{"formula": "monoclinic K2CeO3", "sg": "C2/m", "xc": "r2SCAN meta-GGA", "volume of the unit cell [Å³]": 420.7, "number of atoms in the cell": 24}
{"formula": "Au", "sg": "Fm-3m", "xc": "DFT-LDA", "volume of the unit cell (4 atoms) [Å³]": 66.57, "volume per atom [Å³]": 16.64}
{"formula": "monoclinic Ag2SiTe3", "sg": "Cm", "xc": "N12", "volume of the unit cell (Z = 2) [Å³]": 357.6}
{"formula": "trigonal CoPdZrO6", "sg": "P312", "xc": "r²SCAN+U", "volume of the unit cell (9 atoms) [Å³]": 96.12}
{"formula": "hexagonal Ti3V2Ge3", "sg": "P63/mcm", "xc": "r2SCAN meta-GGA", "volume of the unit cell [Å³]": 242.2, "number of atoms in the cell": 16}
{"formula": "rhombohedral SiGe3", "sg": "R3m", "xc": "HSE06 hybrid DFT", "volume of the unit cell (hexagonal axes, 24 atoms) [Å³]": 531.7}
{"formula": "tetragonal Sn2TaO4Cl", "sg": "P4/mmm", "xc": "r2SCAN meta-GGA", "volume of the unit cell [Å³]": 118.3, "number of atoms in the cell": 8}
{"formula": "CsYMnS3", "sg": "Cmcm", "xc": "r²SCAN+rVV10", "volume of the unit cell [Å³]": 653.3, "number of formula units Z": 4}
{"formula": "orthorhombic SrLi2Ag", "sg": "Cmcm", "xc": "SOGGA", "volume of the unit cell [Å³]": 402.9, "number of atoms in the cell": 16, "volume per atom [Å³]": 25.18}
{"formula": "tetragonal V2Co", "sg": "I4/mcm", "xc": "r²SCAN-L", "volume of the unit cell (Z = 4) [Å³]": 150.3, "volume per atom [Å³]": 12.52}
{"formula": "monoclinic Ga2AlAsS3", "sg": "Cm", "xc": "PET-OMAD-S (machine-learned potential)", "volume of the unit cell (14 atoms) [Å³]": 311.1}
{"formula": "rhombohedral Dy2O3", "sg": "R-3c", "xc": "r2SCAN meta-GGA", "volume of the unit cell (hexagonal axes) [Å³]": 435.0, "number of atoms in the cell": 30, "volume per atom [Å³]": 14.50}